DFT results

## HfRh2Al5 (I4/mmm, no. 139), (1 0 0) facet, 10.1 Å thick film
DFT-PBEsol results
electronic density of states near the Fermi level (within about 0.2 eV): 0.561 states/eV per atom